Sn₂SiO₄ (C2) / r2SCAN+rVV10 / cell volume V 444.1 Å³ / number of formula units Z 4 / volume per atom 15.86 Å³